Computed values

r2SCAN gives the cubic perovskite MoBaO3 (210) surface in Pm-3m a surface energy of 1.47 J/m2. r²SCAN+rVV10 gives the dicesium cerium hexachloride (10-10) surface in P-3m1 (CsCl termination above 2 Cl) a surface energy of 0.20 J/m2.